Calculated properties

Mg14CdZnO16 (P4/mmm)
functional: Boltzmann equation in r²SCAN
highest-to-lowest directional ratio of lattice thermal conductivity κl at 300 K obtained by solving the BTE with r2SCAN force constants: 1.03
lattice thermal conductivity along the least conductive direction at 300 K (r2SCAN): 15.6 W m⁻¹ K⁻¹
mean phonon Γ/ω at 300 K (r2SCAN BTE): 1.27 %
average κL at 300 K (BTE, r2SCAN): 15.76 W m⁻¹ K⁻¹